Computed values

La3Ru2Sn2 [Immm]; r2SCAN meta-GGA; energy above hull: 91 meV/atom; cohesive energy: 4.97 eV/atom; states at Fermi level: 0.69 per eV per atom; unenhanced Sommerfeld coefficient: 11.41 mJ/(mol K²); density: 7.30 g/cm³; formation energy with spin-orbit coupling: -0.560 eV/atom
MnZn6Al [P4/mmm, tetragonal]; r2SCAN meta-GGA; energy above hull: 72 meV/atom; cohesive energy: 1.97 eV/atom; states at Fermi level: 0.30 per eV per atom; unenhanced Sommerfeld coefficient: 5.76 mJ/(mol K²); density: 6.84 g/cm³
CaTiAs2 [R3m, rhombohedral]; r2SCAN meta-GGA; energy above hull: 65 meV/atom; cohesive energy: 4.25 eV/atom; states at Fermi level: 0.26 per eV per atom; unenhanced Sommerfeld coefficient: 2.44 mJ/(mol K²); density: 4.60 g/cm³
HfNbCAs [P-3m1, trigonal]; r2SCAN meta-GGA; energy above hull: 0.0 meV/atom; cohesive energy: 6.78 eV/atom; states at Fermi level: 0.16 per eV per atom; unenhanced Sommerfeld coefficient: 1.56 mJ/(mol K²); density: 9.91 g/cm³; formation energy with spin-orbit coupling: -0.956 eV/atom
Sc8RuBi2 [Immm, orthorhombic]; r2SCAN meta-GGA; energy above hull: 117 meV/atom; cohesive energy: 4.30 eV/atom; states at Fermi level: 0.70 per eV per atom; unenhanced Sommerfeld coefficient: 18.1 mJ/(mol K²); density: 5.80 g/cm³; formation energy with spin-orbit coupling: -0.359 eV/atom
In3Sn4Te8 [C2/m, monoclinic]; r²SCAN+rVV10; energy above hull: 45 meV/atom; cohesive energy: 3.09 eV/atom; states at Fermi level: 0.35 per eV per atom; unenhanced Sommerfeld coefficient: 12.6 mJ/(mol K²); density: 6.53 g/cm³; formation energy with spin-orbit coupling: -0.298 eV/atom
YbAg3P2S8 [C2/c, monoclinic]; r2SCAN meta-GGA; energy above hull: 0.0 meV/atom; cohesive energy: 3.54 eV/atom; states at Fermi level: 0.58 per eV per atom; unenhanced Sommerfeld coefficient: 19.2 mJ/(mol K²); density: 4.36 g/cm³; formation energy with spin-orbit coupling: -0.616 eV/atom
Sr2MgRh4P3 [P-4m2]; r2SCAN meta-GGA; energy above hull: 101 meV/atom; cohesive energy: 4.63 eV/atom; states at Fermi level: 0.41 per eV per atom; unenhanced Sommerfeld coefficient: 9.7 mJ/(mol K²); density: 6.76 g/cm³
CaScRuO6 [P-31c, trigonal]; r2SCAN meta-GGA; energy above hull: 150 meV/atom; cohesive energy: 5.42 eV/atom; states at Fermi level: 0.27 per eV per atom; unenhanced Sommerfeld coefficient: 5.76 mJ/(mol K²); density: 4.02 g/cm³
Ce3NCl3 [P2_1/m, monoclinic]; r2SCAN meta-GGA; energy above hull: 65 meV/atom; cohesive energy: 5.01 eV/atom; states at Fermi level: 0.38 per eV per atom; unenhanced Sommerfeld coefficient: 6.23 mJ/(mol K²); density: 5.30 g/cm³
Fe5Co3 [C2/m, monoclinic]; r2SCAN meta-GGA; energy above hull: 27 meV/atom; cohesive energy: 4.84 eV/atom; states at Fermi level: 0.35 per eV per atom; unenhanced Sommerfeld coefficient: 6.72 mJ/(mol K²); density: 8.26 g/cm³
BaMg11Ag [C2/m, monoclinic]; r2SCAN meta-GGA; energy above hull: 17 meV/atom; cohesive energy: 1.90 eV/atom; states at Fermi level: 0.45 per eV per atom; unenhanced Sommerfeld coefficient: 13.9 mJ/(mol K²); density: 2.67 g/cm³